Formula	Space group	System	Method	Remark	Result
CoSc7Br12	R-3	holes	r2SCAN+SOC	The undoped crystal's own electrons and holes change the coefficient by 10 μV/K or more up to 10¹⁹ per cm³ at 300 K, up to 10²¹ at 600 K and up to 10²¹ at 900 K, and the second set's often at heavier doping and lower temperature too. Those values hang on the gap, and on giving electrons and holes the same relaxation time. r2SCAN usually makes a gap too narrow. HSE06 gives these bands a gap of 0.64 eV	thermoelectric power at 300 K and a carrier density of 1e+18 cm⁻³ 229 μV K⁻¹; thermoelectric power at 300 K and a carrier density of 1e+19 cm⁻³ 320 μV K⁻¹; thermoelectric power at 300 K and a carrier density of 1e+20 cm⁻³ 329 μV K⁻¹; thermoelectric power at 300 K and a carrier density of 1e+21 cm⁻³ 137 μV K⁻¹
K4CaU3O12	Im-3m	holes	r2SCAN+SOC	-	thermoelectric power at 300 K and a carrier density of 1e+18 cm⁻³ 622 μV K⁻¹; thermoelectric power at 300 K and a carrier density of 1e+19 cm⁻³ 424 μV K⁻¹; thermoelectric power at 300 K and a carrier density of 1e+20 cm⁻³ 232 μV K⁻¹; thermoelectric power at 300 K and a carrier density of 1e+21 cm⁻³ 80 μV K⁻¹
Ba4SrAu2O8	I4/mmm	p-type carriers	r2SCAN+SOC	-	thermoelectric power at 300 K and a carrier density of 1e+18 cm⁻³ 630 μV K⁻¹; thermoelectric power at 300 K and a carrier density of 1e+19 cm⁻³ 432 μV K⁻¹; thermoelectric power at 300 K and a carrier density of 1e+20 cm⁻³ 242 μV K⁻¹; thermoelectric power at 300 K and a carrier density of 1e+21 cm⁻³ 94 μV K⁻¹
La2W3O12	C2/c	electrons	HSE06+SOC	-	thermoelectric power at 300 K and a carrier density of 1e+18 cm⁻³ -574 μV K⁻¹; thermoelectric power at 300 K and a carrier density of 1e+19 cm⁻³ -376 μV K⁻¹; thermoelectric power at 300 K and a carrier density of 1e+20 cm⁻³ -188 μV K⁻¹; thermoelectric power at 300 K and a carrier density of 1e+21 cm⁻³ -46 μV K⁻¹
WO3	P-421m	electron carriers	HSE06+SOC	-	thermoelectric power at 300 K and a carrier density of 1e+18 cm⁻³ -491 μV K⁻¹; thermoelectric power at 300 K and a carrier density of 1e+19 cm⁻³ -298 μV K⁻¹; thermoelectric power at 300 K and a carrier density of 1e+20 cm⁻³ -133 μV K⁻¹; thermoelectric power at 300 K and a carrier density of 1e+21 cm⁻³ -20 μV K⁻¹
AgCu2TaS4	P-42m	p-type carriers	HSE06+SOC	-	thermoelectric power at 300 K and a carrier density of 1e+18 cm⁻³ 561 μV K⁻¹; thermoelectric power at 300 K and a carrier density of 1e+19 cm⁻³ 366 μV K⁻¹; thermoelectric power at 300 K and a carrier density of 1e+20 cm⁻³ 188 μV K⁻¹; thermoelectric power at 300 K and a carrier density of 1e+21 cm⁻³ 62 μV K⁻¹
Cs3Mg2Cl7	I4/mmm	electron carriers	r2SCAN+SOC	-	thermoelectric power at 300 K and a carrier density of 1e+18 cm⁻³ -396 μV K⁻¹; thermoelectric power at 300 K and a carrier density of 1e+19 cm⁻³ -207 μV K⁻¹; thermoelectric power at 300 K and a carrier density of 1e+20 cm⁻³ -67 μV K⁻¹
PbSn3Te4	Pm-3m	electrons	r2SCAN+SOC	The undoped crystal's own electrons and holes change the coefficient by 10 μV/K or more up to 10¹⁹ per cm³ at 300 K, up to 10²⁰ at 600 K and up to 10²⁰ at 900 K, and the second set's often at heavier doping and lower temperature too. Those values, of which some even have their sign reversed, hang on the overlap, and on giving electrons and holes the same relaxation time. r2SCAN can close a real gap. HSE06 gives these bands no gap	thermoelectric power at 300 K and a carrier density of 1e+18 cm⁻³ -5 μV K⁻¹; thermoelectric power at 300 K and a carrier density of 1e+19 cm⁻³ -30 μV K⁻¹; thermoelectric power at 300 K and a carrier density of 1e+20 cm⁻³ -45 μV K⁻¹; thermoelectric power at 300 K and a carrier density of 1e+21 cm⁻³ -48 μV K⁻¹
ZrGeO4	I41/amd	electron carriers	HSE06+SOC	-	thermoelectric power at 300 K and a carrier density of 1e+18 cm⁻³ -447 μV K⁻¹; thermoelectric power at 300 K and a carrier density of 1e+19 cm⁻³ -254 μV K⁻¹; thermoelectric power at 300 K and a carrier density of 1e+20 cm⁻³ -98 μV K⁻¹; thermoelectric power at 300 K and a carrier density of 1e+21 cm⁻³ -60 μV K⁻¹
Al5P3S3	Pmm2	p-type carriers	r2SCAN+SOC	-	thermoelectric power at 300 K and a carrier density of 1e+18 cm⁻³ 637 μV K⁻¹; thermoelectric power at 300 K and a carrier density of 1e+19 cm⁻³ 439 μV K⁻¹; thermoelectric power at 300 K and a carrier density of 1e+20 cm⁻³ 242 μV K⁻¹; thermoelectric power at 300 K and a carrier density of 1e+21 cm⁻³ 49 μV K⁻¹
BiCuSF2	Cmcm	electron carriers	r2SCAN+SOC	-	thermoelectric power at 300 K and a carrier density of 1e+18 cm⁻³ -433 μV K⁻¹; thermoelectric power at 300 K and a carrier density of 1e+19 cm⁻³ -241 μV K⁻¹; thermoelectric power at 300 K and a carrier density of 1e+20 cm⁻³ -87 μV K⁻¹; thermoelectric power at 300 K and a carrier density of 1e+21 cm⁻³ -34 μV K⁻¹
KLaPdO3	C2/m	electron carriers	r2SCAN+SOC	The undoped crystal's own electrons and holes change the coefficient by 10 μV/K or more up to 10¹⁸ per cm³ at 600 K and up to 10¹⁹ at 900 K, and the second set's often at heavier doping and lower temperature too. Those values hang on the gap, and on giving electrons and holes the same relaxation time. r2SCAN usually makes a gap too narrow. HSE06 gives these bands a gap of 2.19 eV	thermoelectric power at 300 K and a carrier density of 1e+18 cm⁻³ -569 μV K⁻¹; thermoelectric power at 300 K and a carrier density of 1e+19 cm⁻³ -372 μV K⁻¹; thermoelectric power at 300 K and a carrier density of 1e+20 cm⁻³ -179 μV K⁻¹; thermoelectric power at 300 K and a carrier density of 1e+21 cm⁻³ -49 μV K⁻¹
CsLaS2	R-3m	p-type carriers	r2SCAN+SOC	-	thermoelectric power at 300 K and a carrier density of 1e+18 cm⁻³ 696 μV K⁻¹; thermoelectric power at 300 K and a carrier density of 1e+19 cm⁻³ 499 μV K⁻¹; thermoelectric power at 300 K and a carrier density of 1e+20 cm⁻³ 308 μV K⁻¹; thermoelectric power at 300 K and a carrier density of 1e+21 cm⁻³ 140 μV K⁻¹
Cu(NH3)2Br	C2/c	p-type carriers	r2SCAN+SOC	-	thermoelectric power at 300 K and a carrier density of 1e+18 cm⁻³ 619 μV K⁻¹; thermoelectric power at 300 K and a carrier density of 1e+19 cm⁻³ 421 μV K⁻¹; thermoelectric power at 300 K and a carrier density of 1e+20 cm⁻³ 224 μV K⁻¹; thermoelectric power at 300 K and a carrier density of 1e+21 cm⁻³ 66 μV K⁻¹
Pd5ZnSe	P4/mmm	holes	r2SCAN+SOC	The undoped crystal's own electrons and holes change the coefficient by 10 μV/K or more up to 10²¹ per cm³ at 300 K, up to 10²¹ at 600 K and up to 10²¹ at 900 K, and the second set's often at heavier doping and lower temperature too. Those values hang on the overlap, and on giving electrons and holes the same relaxation time. r2SCAN can close a real gap. HSE06 gives these bands no gap	thermoelectric power at 300 K and a carrier density of 1e+18 cm⁻³ 14 μV K⁻¹; thermoelectric power at 300 K and a carrier density of 1e+19 cm⁻³ 14 μV K⁻¹; thermoelectric power at 300 K and a carrier density of 1e+20 cm⁻³ 14 μV K⁻¹; thermoelectric power at 300 K and a carrier density of 1e+21 cm⁻³ 12 μV K⁻¹
SmAlGe	I41md	p-type carriers	HSE06	-	thermoelectric power at 300 K and a carrier density of 1e+18 cm⁻³ -1 μV K⁻¹; thermoelectric power at 300 K and a carrier density of 1e+19 cm⁻³ 4 μV K⁻¹; thermoelectric power at 300 K and a carrier density of 1e+20 cm⁻³ 43 μV K⁻¹; thermoelectric power at 300 K and a carrier density of 1e+21 cm⁻³ 34 μV K⁻¹
TiSn2O6	P42/mnm	holes	HSE06+SOC	-	thermoelectric power at 300 K and a carrier density of 1e+18 cm⁻³ 548 μV K⁻¹; thermoelectric power at 300 K and a carrier density of 1e+19 cm⁻³ 351 μV K⁻¹; thermoelectric power at 300 K and a carrier density of 1e+20 cm⁻³ 166 μV K⁻¹; thermoelectric power at 300 K and a carrier density of 1e+21 cm⁻³ 40 μV K⁻¹
alpha-NaOH	-	p-type carriers	HSE06+SOC	-	thermoelectric power at 300 K and a carrier density of 1e+18 cm⁻³ 712 μV K⁻¹; thermoelectric power at 300 K and a carrier density of 1e+19 cm⁻³ 514 μV K⁻¹; thermoelectric power at 300 K and a carrier density of 1e+20 cm⁻³ 320 μV K⁻¹; thermoelectric power at 300 K and a carrier density of 1e+21 cm⁻³ 154 μV K⁻¹
Al2(PO4)(OH)3	C2/m	electron carriers	r2SCAN+SOC	-	thermoelectric power at 300 K and a carrier density of 1e+18 cm⁻³ -401 μV K⁻¹; thermoelectric power at 300 K and a carrier density of 1e+19 cm⁻³ -211 μV K⁻¹; thermoelectric power at 300 K and a carrier density of 1e+20 cm⁻³ -67 μV K⁻¹
Al2SiTe	I-42d	p-type carriers	r2SCAN+SOC	The undoped crystal's own electrons and holes change the coefficient by 10 μV/K or more up to 10¹⁸ per cm³ at 900 K, and the second set's often at heavier doping and lower temperature too. Those values hang on the gap, and on giving electrons and holes the same relaxation time. r2SCAN usually makes a gap too narrow. HSE06 gives these bands a gap of 1.45 eV	thermoelectric power at 300 K and a carrier density of 1e+18 cm⁻³ 444 μV K⁻¹; thermoelectric power at 300 K and a carrier density of 1e+19 cm⁻³ 266 μV K⁻¹; thermoelectric power at 300 K and a carrier density of 1e+20 cm⁻³ 136 μV K⁻¹; thermoelectric power at 300 K and a carrier density of 1e+21 cm⁻³ 50 μV K⁻¹
Al2AsP	P-4m2	electron carriers	HSE06+SOC	-	thermoelectric power at 300 K and a carrier density of 1e+18 cm⁻³ -342 μV K⁻¹; thermoelectric power at 300 K and a carrier density of 1e+19 cm⁻³ -159 μV K⁻¹; thermoelectric power at 300 K and a carrier density of 1e+20 cm⁻³ -58 μV K⁻¹
ZnAuF5	P-1	holes	HSE06+SOC	-	thermoelectric power at 300 K and a carrier density of 1e+18 cm⁻³ 669 μV K⁻¹; thermoelectric power at 300 K and a carrier density of 1e+19 cm⁻³ 471 μV K⁻¹; thermoelectric power at 300 K and a carrier density of 1e+20 cm⁻³ 280 μV K⁻¹; thermoelectric power at 300 K and a carrier density of 1e+21 cm⁻³ 116 μV K⁻¹
Ca2NCl	R-3m	p-type carriers	HSE06+SOC	The holes are so heavy that they may hop rather than move in bands, which the calculation assumes	thermoelectric power at 300 K and a carrier density of 1e+18 cm⁻³ 864 μV K⁻¹; thermoelectric power at 300 K and a carrier density of 1e+19 cm⁻³ 666 μV K⁻¹; thermoelectric power at 300 K and a carrier density of 1e+20 cm⁻³ 468 μV K⁻¹; thermoelectric power at 300 K and a carrier density of 1e+21 cm⁻³ 268 μV K⁻¹
Ag8SF6	R-3	electron carriers	HSE06+SOC	-	thermoelectric power at 300 K and a carrier density of 1e+18 cm⁻³ -375 μV K⁻¹; thermoelectric power at 300 K and a carrier density of 1e+19 cm⁻³ -187 μV K⁻¹; thermoelectric power at 300 K and a carrier density of 1e+20 cm⁻³ -56 μV K⁻¹
BaSrAuP	F-43m	p-type carriers	HSE06+SOC	-	thermoelectric power at 300 K and a carrier density of 1e+18 cm⁻³ 527 μV K⁻¹; thermoelectric power at 300 K and a carrier density of 1e+19 cm⁻³ 331 μV K⁻¹; thermoelectric power at 300 K and a carrier density of 1e+20 cm⁻³ 152 μV K⁻¹; thermoelectric power at 300 K and a carrier density of 1e+21 cm⁻³ 69 μV K⁻¹
Ag2PtF6	R-3	electron carriers	r2SCAN+SOC	The electrons are so heavy that they may hop rather than move in bands, which the calculation assumes	thermoelectric power at 300 K and a carrier density of 1e+18 cm⁻³ -770 μV K⁻¹; thermoelectric power at 300 K and a carrier density of 1e+19 cm⁻³ -571 μV K⁻¹; thermoelectric power at 300 K and a carrier density of 1e+20 cm⁻³ -374 μV K⁻¹; thermoelectric power at 300 K and a carrier density of 1e+21 cm⁻³ -180 μV K⁻¹
CaHfGeO5	C2/c	p-type carriers	HSE06+SOC	-	thermoelectric power at 300 K and a carrier density of 1e+18 cm⁻³ 677 μV K⁻¹; thermoelectric power at 300 K and a carrier density of 1e+19 cm⁻³ 479 μV K⁻¹; thermoelectric power at 300 K and a carrier density of 1e+20 cm⁻³ 287 μV K⁻¹; thermoelectric power at 300 K and a carrier density of 1e+21 cm⁻³ 118 μV K⁻¹
MgS2O7	P-1	p-type carriers	HSE06+SOC	The holes are so heavy that they may hop rather than move in bands, which the calculation assumes	thermoelectric power at 300 K and a carrier density of 1e+18 cm⁻³ 748 μV K⁻¹; thermoelectric power at 300 K and a carrier density of 1e+19 cm⁻³ 550 μV K⁻¹; thermoelectric power at 300 K and a carrier density of 1e+20 cm⁻³ 351 μV K⁻¹; thermoelectric power at 300 K and a carrier density of 1e+21 cm⁻³ 146 μV K⁻¹
BaNb2O6	Pmma	p-type carriers	HSE06+SOC	-	thermoelectric power at 300 K and a carrier density of 1e+18 cm⁻³ 732 μV K⁻¹; thermoelectric power at 300 K and a carrier density of 1e+19 cm⁻³ 533 μV K⁻¹; thermoelectric power at 300 K and a carrier density of 1e+20 cm⁻³ 337 μV K⁻¹; thermoelectric power at 300 K and a carrier density of 1e+21 cm⁻³ 149 μV K⁻¹
CdSiN2	I-42d	electron carriers	r2SCAN+SOC	-	thermoelectric power at 300 K and a carrier density of 1e+18 cm⁻³ -347 μV K⁻¹; thermoelectric power at 300 K and a carrier density of 1e+19 cm⁻³ -164 μV K⁻¹; thermoelectric power at 300 K and a carrier density of 1e+20 cm⁻³ -47 μV K⁻¹
KBrF6	R-3m	electron carriers	HSE06+SOC	-	thermoelectric power at 300 K and a carrier density of 1e+18 cm⁻³ -752 μV K⁻¹; thermoelectric power at 300 K and a carrier density of 1e+19 cm⁻³ -553 μV K⁻¹; thermoelectric power at 300 K and a carrier density of 1e+20 cm⁻³ -357 μV K⁻¹; thermoelectric power at 300 K and a carrier density of 1e+21 cm⁻³ -172 μV K⁻¹
HoBi2O4Br	P4/mmm	electron carriers	HSE06	-	thermoelectric power at 300 K and a carrier density of 1e+18 cm⁻³ -328 μV K⁻¹; thermoelectric power at 300 K and a carrier density of 1e+19 cm⁻³ -147 μV K⁻¹; thermoelectric power at 300 K and a carrier density of 1e+20 cm⁻³ -40 μV K⁻¹